{"formula": "Bi4GeSe7", "sg": "P-3m1", "case": "conduction electrons", "xc": "HSE06 + SOC", "thermoelectric power at 600 K and a carrier density of 1e+18 cm⁻³ [μV K⁻¹]": -198, "thermoelectric power at 600 K and a carrier density of 1e+19 cm⁻³ [μV K⁻¹]": -184, "thermoelectric power at 600 K and a carrier density of 1e+20 cm⁻³ [μV K⁻¹]": -73}
{"formula": "MgHgSe2", "sg": "Pmn21", "case": "holes", "xc": "r2SCAN + SOC", "remark": "The undoped crystal's own electrons and holes change the coefficient by 10 μV/K or more up to 10¹⁸ per cm³ at 900 K, and the second set's often at heavier doping and lower temperature too. Those values hang on the gap, and on giving electrons and holes the same relaxation time. r2SCAN usually makes a gap too narrow. HSE06 gives these bands a gap of 1.31 eV", "thermoelectric power at 600 K and a carrier density of 1e+18 cm⁻³ [μV K⁻¹]": 588, "thermoelectric power at 600 K and a carrier density of 1e+19 cm⁻³ [μV K⁻¹]": 390, "thermoelectric power at 600 K and a carrier density of 1e+20 cm⁻³ [μV K⁻¹]": 196, "thermoelectric power at 600 K and a carrier density of 1e+21 cm⁻³ [μV K⁻¹]": 64}
{"formula": "Ca2MgTeO6", "sg": "P21/c", "case": "holes", "xc": "r2SCAN + SOC", "remark": "The holes are so heavy that they may hop rather than move in bands, which the calculation assumes", "thermoelectric power at 600 K and a carrier density of 1e+18 cm⁻³ [μV K⁻¹]": 839, "thermoelectric power at 600 K and a carrier density of 1e+19 cm⁻³ [μV K⁻¹]": 641, "thermoelectric power at 600 K and a carrier density of 1e+20 cm⁻³ [μV K⁻¹]": 443, "thermoelectric power at 600 K and a carrier density of 1e+21 cm⁻³ [μV K⁻¹]": 246}
{"formula": "rock-salt sodium iodide", "case": "conduction electrons", "xc": "HSE06 + SOC", "thermoelectric power at 600 K and a carrier density of 1e+18 cm⁻³ [μV K⁻¹]": -416, "thermoelectric power at 600 K and a carrier density of 1e+19 cm⁻³ [μV K⁻¹]": -224, "thermoelectric power at 600 K and a carrier density of 1e+20 cm⁻³ [μV K⁻¹]": -76}
{"formula": "tetragonal zircon bismuth vanadate", "sg": "I41/amd", "case": "holes", "xc": "HSE06 + SOC", "thermoelectric power at 600 K and a carrier density of 1e+18 cm⁻³ [μV K⁻¹]": 647, "thermoelectric power at 600 K and a carrier density of 1e+19 cm⁻³ [μV K⁻¹]": 450, "thermoelectric power at 600 K and a carrier density of 1e+20 cm⁻³ [μV K⁻¹]": 258, "thermoelectric power at 600 K and a carrier density of 1e+21 cm⁻³ [μV K⁻¹]": 105}
{"formula": "BiAl2Se4", "sg": "P4/nnc", "case": "holes", "xc": "r2SCAN + SOC", "thermoelectric power at 600 K and a carrier density of 1e+18 cm⁻³ [μV K⁻¹]": 772, "thermoelectric power at 600 K and a carrier density of 1e+19 cm⁻³ [μV K⁻¹]": 573, "thermoelectric power at 600 K and a carrier density of 1e+20 cm⁻³ [μV K⁻¹]": 375, "thermoelectric power at 600 K and a carrier density of 1e+21 cm⁻³ [μV K⁻¹]": 177}
{"formula": "ZrSnO4", "sg": "C2/c", "case": "holes", "xc": "HSE06 + SOC", "thermoelectric power at 600 K and a carrier density of 1e+18 cm⁻³ [μV K⁻¹]": 809, "thermoelectric power at 600 K and a carrier density of 1e+19 cm⁻³ [μV K⁻¹]": 611, "thermoelectric power at 600 K and a carrier density of 1e+20 cm⁻³ [μV K⁻¹]": 416, "thermoelectric power at 600 K and a carrier density of 1e+21 cm⁻³ [μV K⁻¹]": 239}
{"formula": "MgCdTe2", "sg": "I-42d", "case": "conduction electrons", "xc": "HSE06 + SOC", "thermoelectric power at 600 K and a carrier density of 1e+18 cm⁻³ [μV K⁻¹]": -347, "thermoelectric power at 600 K and a carrier density of 1e+19 cm⁻³ [μV K⁻¹]": -164, "thermoelectric power at 600 K and a carrier density of 1e+20 cm⁻³ [μV K⁻¹]": -51}
{"formula": "LiBeAs", "sg": "P4/nmm", "case": "conduction electrons", "xc": "HSE06 + SOC", "thermoelectric power at 600 K and a carrier density of 1e+18 cm⁻³ [μV K⁻¹]": -498, "thermoelectric power at 600 K and a carrier density of 1e+19 cm⁻³ [μV K⁻¹]": -303, "thermoelectric power at 600 K and a carrier density of 1e+20 cm⁻³ [μV K⁻¹]": -143, "thermoelectric power at 600 K and a carrier density of 1e+21 cm⁻³ [μV K⁻¹]": -111}
{"formula": "PX-phase lead titanate", "case": "conduction electrons", "xc": "HSE06 + SOC", "thermoelectric power at 600 K and a carrier density of 1e+18 cm⁻³ [μV K⁻¹]": -620, "thermoelectric power at 600 K and a carrier density of 1e+19 cm⁻³ [μV K⁻¹]": -422, "thermoelectric power at 600 K and a carrier density of 1e+20 cm⁻³ [μV K⁻¹]": -228, "thermoelectric power at 600 K and a carrier density of 1e+21 cm⁻³ [μV K⁻¹]": -66}
{"formula": "Cu2Al2TeS3", "sg": "C2", "case": "holes", "xc": "r2SCAN + SOC", "thermoelectric power at 600 K and a carrier density of 1e+18 cm⁻³ [μV K⁻¹]": 701, "thermoelectric power at 600 K and a carrier density of 1e+19 cm⁻³ [μV K⁻¹]": 504, "thermoelectric power at 600 K and a carrier density of 1e+20 cm⁻³ [μV K⁻¹]": 317, "thermoelectric power at 600 K and a carrier density of 1e+21 cm⁻³ [μV K⁻¹]": 165}
{"formula": "paracostibite (cobalt antimony sulfide)", "case": "conduction electrons", "xc": "r2SCAN + SOC", "remark": "The undoped crystal's own electrons and holes change the coefficient by 10 μV/K or more up to 10¹⁸ per cm³ at 600 K and up to 10²⁰ at 900 K, and the second set's often at heavier doping and lower temperature too. Those values hang on the gap, and on giving electrons and holes the same relaxation time. r2SCAN usually makes a gap too narrow. HSE06 gives these bands a gap of 1.32 eV", "thermoelectric power at 600 K and a carrier density of 1e+18 cm⁻³ [μV K⁻¹]": -340, "thermoelectric power at 600 K and a carrier density of 1e+19 cm⁻³ [μV K⁻¹]": -512, "thermoelectric power at 600 K and a carrier density of 1e+20 cm⁻³ [μV K⁻¹]": -327, "thermoelectric power at 600 K and a carrier density of 1e+21 cm⁻³ [μV K⁻¹]": -160}
{"formula": "Y2SiO5", "sg": "P21/c", "case": "holes", "xc": "r2SCAN + SOC", "thermoelectric power at 600 K and a carrier density of 1e+18 cm⁻³ [μV K⁻¹]": 755, "thermoelectric power at 600 K and a carrier density of 1e+19 cm⁻³ [μV K⁻¹]": 557, "thermoelectric power at 600 K and a carrier density of 1e+20 cm⁻³ [μV K⁻¹]": 358, "thermoelectric power at 600 K and a carrier density of 1e+21 cm⁻³ [μV K⁻¹]": 157}
{"formula": "Sr2TaO3N", "sg": "Cmcm", "case": "conduction electrons", "xc": "r2SCAN + SOC", "thermoelectric power at 600 K and a carrier density of 1e+18 cm⁻³ [μV K⁻¹]": -542, "thermoelectric power at 600 K and a carrier density of 1e+19 cm⁻³ [μV K⁻¹]": -344, "thermoelectric power at 600 K and a carrier density of 1e+20 cm⁻³ [μV K⁻¹]": -148}
{"formula": "LaYS2F2", "sg": "P4mm", "case": "holes", "xc": "HSE06 + SOC", "thermoelectric power at 600 K and a carrier density of 1e+18 cm⁻³ [μV K⁻¹]": 645, "thermoelectric power at 600 K and a carrier density of 1e+19 cm⁻³ [μV K⁻¹]": 448, "thermoelectric power at 600 K and a carrier density of 1e+20 cm⁻³ [μV K⁻¹]": 264, "thermoelectric power at 600 K and a carrier density of 1e+21 cm⁻³ [μV K⁻¹]": 126}
{"formula": "Zn2TeSe", "sg": "R3m", "case": "holes", "xc": "HSE06 + SOC", "thermoelectric power at 600 K and a carrier density of 1e+18 cm⁻³ [μV K⁻¹]": 483, "thermoelectric power at 600 K and a carrier density of 1e+19 cm⁻³ [μV K⁻¹]": 290, "thermoelectric power at 600 K and a carrier density of 1e+20 cm⁻³ [μV K⁻¹]": 132, "thermoelectric power at 600 K and a carrier density of 1e+21 cm⁻³ [μV K⁻¹]": 47}
{"formula": "Ba2PdF6", "sg": "Cmce", "case": "holes", "xc": "HSE06 + SOC", "remark": "The holes are so heavy that they may hop rather than move in bands, which the calculation assumes", "thermoelectric power at 600 K and a carrier density of 1e+18 cm⁻³ [μV K⁻¹]": 806, "thermoelectric power at 600 K and a carrier density of 1e+19 cm⁻³ [μV K⁻¹]": 608, "thermoelectric power at 600 K and a carrier density of 1e+20 cm⁻³ [μV K⁻¹]": 409, "thermoelectric power at 600 K and a carrier density of 1e+21 cm⁻³ [μV K⁻¹]": 204}
{"formula": "Sr3SeO6", "sg": "P21/c", "case": "conduction electrons", "xc": "HSE06 + SOC", "thermoelectric power at 600 K and a carrier density of 1e+18 cm⁻³ [μV K⁻¹]": -626, "thermoelectric power at 600 K and a carrier density of 1e+19 cm⁻³ [μV K⁻¹]": -429, "thermoelectric power at 600 K and a carrier density of 1e+20 cm⁻³ [μV K⁻¹]": -243, "thermoelectric power at 600 K and a carrier density of 1e+21 cm⁻³ [μV K⁻¹]": -101}
{"formula": "alpha-BaZn2As2", "case": "holes", "xc": "HSE06 + SOC", "thermoelectric power at 600 K and a carrier density of 1e+18 cm⁻³ [μV K⁻¹]": 488, "thermoelectric power at 600 K and a carrier density of 1e+19 cm⁻³ [μV K⁻¹]": 298, "thermoelectric power at 600 K and a carrier density of 1e+20 cm⁻³ [μV K⁻¹]": 149, "thermoelectric power at 600 K and a carrier density of 1e+21 cm⁻³ [μV K⁻¹]": 52}
{"formula": "Cu3PSe2S2", "sg": "Pmn21", "case": "holes", "xc": "r2SCAN + SOC", "remark": "The undoped crystal's own electrons and holes change the coefficient by 10 μV/K or more up to 10¹⁹ per cm³ at 900 K, and the second set's often at heavier doping and lower temperature too. Those values hang on the gap, and on giving electrons and holes the same relaxation time. r2SCAN usually makes a gap too narrow. HSE06 gives these bands a gap of 1.56 eV", "thermoelectric power at 600 K and a carrier density of 1e+18 cm⁻³ [μV K⁻¹]": 654, "thermoelectric power at 600 K and a carrier density of 1e+19 cm⁻³ [μV K⁻¹]": 461, "thermoelectric power at 600 K and a carrier density of 1e+20 cm⁻³ [μV K⁻¹]": 270, "thermoelectric power at 600 K and a carrier density of 1e+21 cm⁻³ [μV K⁻¹]": 119}
{"formula": "Ca6Te5Se", "sg": "C2/m", "case": "conduction electrons", "xc": "HSE06 + SOC", "thermoelectric power at 600 K and a carrier density of 1e+18 cm⁻³ [μV K⁻¹]": -570, "thermoelectric power at 600 K and a carrier density of 1e+19 cm⁻³ [μV K⁻¹]": -372, "thermoelectric power at 600 K and a carrier density of 1e+20 cm⁻³ [μV K⁻¹]": -184, "thermoelectric power at 600 K and a carrier density of 1e+21 cm⁻³ [μV K⁻¹]": -50}
{"formula": "BaB6", "sg": "Pm-3m", "case": "electrons", "xc": "r2SCAN + SOC", "remark": "The undoped crystal's own electrons and holes change the coefficient by 10 μV/K or more up to 10¹⁹ per cm³ at 300 K, up to 10²⁰ at 600 K and up to 10²⁰ at 900 K, and the second set's often at heavier doping and lower temperature too. Those values hang on the gap, and on giving electrons and holes the same relaxation time. r2SCAN usually makes a gap too narrow. HSE06 gives these bands a gap of 0.40 eV", "thermoelectric power at 600 K and a carrier density of 1e+18 cm⁻³ [μV K⁻¹]": -3, "thermoelectric power at 600 K and a carrier density of 1e+19 cm⁻³ [μV K⁻¹]": -27, "thermoelectric power at 600 K and a carrier density of 1e+20 cm⁻³ [μV K⁻¹]": -113}
{"formula": "C14H8Ag2N8", "sg": "P-1", "case": "conduction electrons", "xc": "HSE06 + SOC", "thermoelectric power at 600 K and a carrier density of 1e+18 cm⁻³ [μV K⁻¹]": -643, "thermoelectric power at 600 K and a carrier density of 1e+19 cm⁻³ [μV K⁻¹]": -445, "thermoelectric power at 600 K and a carrier density of 1e+20 cm⁻³ [μV K⁻¹]": -252, "thermoelectric power at 600 K and a carrier density of 1e+21 cm⁻³ [μV K⁻¹]": -81}
{"formula": "BaSr(O2)2", "sg": "C2/m", "case": "holes", "xc": "r2SCAN + SOC", "thermoelectric power at 600 K and a carrier density of 1e+18 cm⁻³ [μV K⁻¹]": 820, "thermoelectric power at 600 K and a carrier density of 1e+19 cm⁻³ [μV K⁻¹]": 622, "thermoelectric power at 600 K and a carrier density of 1e+20 cm⁻³ [μV K⁻¹]": 424, "thermoelectric power at 600 K and a carrier density of 1e+21 cm⁻³ [μV K⁻¹]": 237}
{"formula": "half-Heusler TaFeSb", "case": "conduction electrons", "xc": "r2SCAN + SOC", "remark": "The undoped crystal's own electrons and holes change the coefficient by 10 μV/K or more up to 10¹⁸ per cm³ at 900 K, and the second set's often at heavier doping and lower temperature too. Those values hang on the gap, and on giving electrons and holes the same relaxation time. HSE06 gives these bands a gap of 1.57 eV", "thermoelectric power at 600 K and a carrier density of 1e+18 cm⁻³ [μV K⁻¹]": -564, "thermoelectric power at 600 K and a carrier density of 1e+19 cm⁻³ [μV K⁻¹]": -367, "thermoelectric power at 600 K and a carrier density of 1e+20 cm⁻³ [μV K⁻¹]": -181, "thermoelectric power at 600 K and a carrier density of 1e+21 cm⁻³ [μV K⁻¹]": -67}